First-principles data

crystal, symmetry, system, theory, remark, result
SrBiO2Br, Cmcm, F on O's site, r²SCAN with HSE06 band edges, further charges may be stable, transition level above valence band (+1/0) 3.03 eV; transition level below conduction band (+1/0) 1.23 eV
Pb₂ZrTiO₆, No. 160, "Ta dopant on a Pb site (Ta_Pb), crystallographic site 3a located at 0, 0, 0", r²SCAN with HSE06 band edges, further charges may be stable, transition level above valence band (+3/+2) 3.18 eV; transition level below conduction band (+3/+2) 0.70 eV; transition level above valence band (+2/+1) 3.30 eV; transition level below conduction band (+2/+1) 0.58 eV
Li₈Ta₂O₉, No. 2, "antisite Ta on the Li sublattice (Ta_Li), site multiplicity 2, Wyckoff letter i, coordinates 0.29, 0.63, 0.05", r²SCAN with HSE06 band edges, further charges may be stable, transition level above valence band (0/-1) 5.28 eV; transition level above valence band (-1/-2) 5.36 eV
B-Ta₂O₅, -, Mo dopant on a Ta site (Mo_Ta), r²SCAN with HSE06 band edges, -, transition level above valence band (+1/0) 3.04 eV; transition level below conduction band (+1/0) 1.65 eV; transition level above valence band (0/-1) 3.50 eV; transition level below conduction band (0/-1) 1.19 eV; transition level above valence band (-1/-2) 3.66 eV; transition level below conduction band (-1/-2) 1.03 eV
ScInS₂, No. 166, Zr dopant on a Sc site (Zr_Sc), r²SCAN with HSE06 band edges, -, transition level above valence band (+1/0) 0.83 eV; transition level below conduction band (+1/0) 0.00 eV
Sr₂V₂O₇, No. 12, Mo dopant on a vanadium site (Mo_V), DD-RSH-CAM, -, transition level above valence band (+1/0) 4.89 eV; transition level below conduction band (+1/0) 2.17 eV
alpha-Al2O3, R-3c, Hf on Al's site next to La on Al's site, HSE06, -, transition level above valence band (+2/+1) 0.45 eV; transition level below conduction band (+2/+1) 7.65 eV; transition level above valence band (+1/0) 6.62 eV; transition level below conduction band (+1/0) 1.48 eV; transition level above valence band (0/-1) 7.36 eV; transition level below conduction band (0/-1) 0.74 eV
cubic Hf₃N₄, No. 220, native Hf interstitial (Hfᵢ), HSE06, -, transition level above valence band (+4/+2) 0.88 eV; transition level below conduction band (+4/+2) 1.07 eV; transition level above valence band (+2/+1) 1.87 eV; transition level below conduction band (+2/+1) 0.08 eV
Tb₂Ti₂O₅S₂, No. 139, "N dopant on an O site (N_O), at (x, y, z) = (0, 0.5, 0.1), Wyckoff 8g", HSE06, further charges may be stable; 4f levels left out, transition level above valence band (0/-1) 0.00 eV; transition level below conduction band (0/-1) 1.89 eV
pyrite-type RuSe₂, -, F dopant on a Se site (F_Se), HSE06, -, transition level above valence band (+1/0) 0.86 eV; transition level below conduction band (+1/0) 0.40 eV
Sr(SCN)₂, No. 15, native S interstitial (Sᵢ), HSE06, -, transition level above valence band (+2/+1) 0.49 eV; transition level below conduction band (+2/+1) 4.52 eV; transition level above valence band (+1/0) 0.55 eV; transition level below conduction band (+1/0) 4.46 eV; transition level above valence band (0/-1) 3.41 eV; transition level below conduction band (0/-1) 1.60 eV
Sr2LaGaO5, Fmmm, "Li on Sr's site, site 8g at 0.17 0 0", DD-RSH-CAM, -, transition level above valence band (+1/0) 1.57 eV; transition level below conduction band (+1/0) 4.73 eV; transition level above valence band (0/-1) 1.76 eV; transition level below conduction band (0/-1) 4.54 eV
wurtzite ZnO, No. 186, N dopant on an O site adjacent to a S dopant on an O site (N_O–S_O), r2SCAN, N_O–S_O(+4) may not be converged; N_O–S_O can rearrange into a lower defect, transition level above valence band (+4/+3) -0.61 eV
Sr₃ZnPdO₆, No. 167, antisite Zn on the Pd sublattice (Zn_Pd), HSE06, further charges may be stable, transition level above valence band (0/-1) 0.99 eV; transition level below conduction band (0/-1) 2.83 eV; transition level above valence band (-1/-2) 1.37 eV; transition level below conduction band (-1/-2) 2.45 eV
Al₅C₃N, No. 194, "B dopant on a C site (B_C), crystallographic site 2a located at 0, 0, 0", r²SCAN with HSE06 band edges, further charges may be stable, transition level above valence band (0/-1) 0.35 eV; transition level below conduction band (0/-1) 1.97 eV
ZrCuSiAs-type LaZnAsO, P4/nmm, C on As's site, DD-RSH-CAM, further charges may be stable, transition level above valence band (0/-1) 0.50 eV; transition level below conduction band (0/-1) 1.07 eV
α-quartz SiO₂, -, K interstitial defect (Kᵢ), HSE06, the host may rearrange around K_i(-1), transition level above valence band (+1/-1) 6.58 eV; transition level below conduction band (+1/-1) 1.20 eV
BaY₂Si₂O₇F₂, No. 2, K dopant on a Ba site (K_Ba), HSE06, further charges may be stable, transition level above valence band (0/-1) 0.67 eV; transition level below conduction band (0/-1) 6.26 eV
Li₂W₂O₇, No. 2, "Nb dopant on a W site (Nb_W), site multiplicity 2, Wyckoff letter i, coordinates 0.19, 0.95, 0.84", r²SCAN with HSE06 band edges, -, transition level above valence band (+2/+1) 0.79 eV; transition level below conduction band (+2/+1) 4.32 eV; transition level above valence band (0/-1) 1.64 eV; transition level below conduction band (0/-1) 3.48 eV
BaNb₂V₂O₁₁, No. 166, "vacancy on the O sublattice (v_O), crystallographic site 9d, x/a = 0.5, y/b = 0, z/c = 0.5", r²SCAN with HSE06 band edges, "further charges may be stable; By its imaginary polar vibration the perfect crystal would distort at 0 K, and these numbers are for the undistorted form", transition level above valence band (+2/+1) 3.57 eV; transition level below conduction band (+2/+1) 0.01 eV; transition level above valence band (+1/0) 3.58 eV; transition level below conduction band (+1/0) 0.00 eV
Al₂SiO₅ glass, -, "Cu interstitial defect (Cuᵢ), site-averaged", HSE06, this method failed its lab check; a learned potential made the glass; HSE06 spreads holes too much in silica, transition level above valence band (+2/+1) 1.40 eV; transition level below conduction band (+2/+1) 4.34 eV; transition level above valence band (+1/0) 4.66 eV; transition level below conduction band (+1/0) 1.08 eV; transition level above valence band (0/-1) 3.76 eV; transition level below conduction band (0/-1) 1.98 eV
Ba₂TiS₄, No. 11, native Ti interstitial (Tiᵢ), r²SCAN+rVV10 with HSE06 band edges, -, transition level above valence band (+1/0) 2.66 eV; transition level below conduction band (+1/0) 0.64 eV; transition level above valence band (0/-1) 3.01 eV; transition level below conduction band (0/-1) 0.29 eV
ordered Ga₀.₅Al₀.₅P, No. 115, vacancy on the Al sublattice (V_Al), r²SCAN with HSE06 band edges, further charges may be stable, transition level above valence band (+3/+1) 0.63 eV; transition level below conduction band (+3/+1) 1.65 eV; transition level above valence band (-2/-3) 1.73 eV; transition level below conduction band (-2/-3) 0.56 eV
wurtzite GaN, P63mc, C on N's site next to Sc on Ga's site, HSE06, -, transition level above valence band (+3/0) 0.22 eV; transition level below conduction band (+3/0) 2.98 eV; transition level above valence band (0/-1) 1.42 eV; transition level below conduction band (0/-1) 1.78 eV
Cu₂HgSiSe₄, No. 31, "vacancy on the Se sublattice (V_Se), 4b (0.23, 0.16, 0.36)", DD-RSH-CAM, -, transition level above valence band (+2/0) 0.47 eV; transition level below conduction band (+2/0) 0.98 eV; transition level above valence band (0/-1) 1.26 eV; transition level below conduction band (0/-1) 0.19 eV
galena (PbS), -, Fe interstitial defect (Feᵢ), r²SCAN+rVV10 with HSE06 band edges, further charges may be stable, transition level above valence band (+3/+2) 0.14 eV; transition level below conduction band (+3/+2) 0.67 eV; transition level above valence band (+2/+1) 0.71 eV; transition level below conduction band (+2/+1) 0.09 eV
Sr3TeS2, Immm, N on S's site, HSE06, -, transition level above valence band (+1/0) 0.33 eV; transition level below conduction band (+1/0) 2.32 eV; transition level above valence band (0/-1) 1.14 eV; transition level below conduction band (0/-1) 1.51 eV
ordered GeTe₀.₅Se₀.₅, No. 160, N dopant on a Te site (N_Te), r²SCAN+rVV10 with HSE06 band edges, -, transition level above valence band (0/-1) 0.01 eV; transition level below conduction band (0/-1) 0.44 eV
CaHfSiO5, C2/c, "O vacancy, site 4e at 0 0.09 0.25", HSE06, further charges may be stable, transition level above valence band (-1/-2) 6.20 eV; transition level below conduction band (-1/-2) 0.51 eV
PrInO₃, No. 62, H interstitial defect (Hᵢ), r²SCAN with HSE06 band edges, 4f levels left out, transition level above valence band (+1/-1) 3.85 eV; transition level below conduction band (+1/-1) 0.36 eV
scheelite-type KTcO₄, -, vacancy on the O sublattice (V_O), r²SCAN with HSE06 band edges, further charges may be stable, transition level above valence band (+2/+1) 1.64 eV; transition level below conduction band (+2/+1) 3.13 eV; transition level above valence band (+1/0) 2.95 eV; transition level below conduction band (+1/0) 1.82 eV
R-Nb₂O₅, No. 12, "vacancy on the O sublattice (V_O), site multiplicity 4, Wyckoff letter i, coordinates 0.15, 0, 0.51", r²SCAN with HSE06 band edges, further charges may be stable, transition level above valence band (+2/+1) 3.33 eV